Computed values

r2SCAN+U predicts that CuMgMn3O8 in Cm, no. 8 has a mean Bader basin volume (Cu) of 9.2 Å³, a mean Bader basin volume (Mg) of 5.4 Å³, a mean Bader basin volume (Mn) of 6.7 Å³ and a mean Bader basin volume (O) of 13.2 Å³.
r2SCAN meta-GGA gives TbRhGe2 in Immm, no. 71 a mean Bader basin volume (Tb) of 17.0 Å³, a mean Bader basin volume (Rh) of 19.9 Å³ and a mean Bader basin volume (Ge) of 19.2 Å³.
r2SCAN meta-GGA gives La2P3N7 in C2/c, no. 15 a mean Bader basin volume (La) of 18.9 Å³, a mean Bader basin volume (P) of 3.5 Å³ and a mean Bader basin volume (N) of 14.3 Å³.
r2SCAN+rVV10 predicts that K2Y2NpSe6 in C2/m, no. 12 has a mean Bader basin volume (K) of 22.2 Å³, a mean Bader basin volume (Y) of 15.2 Å³, a mean Bader basin volume (Np) of 20.2 Å³ and a mean Bader basin volume (Se) of 39.7 Å³.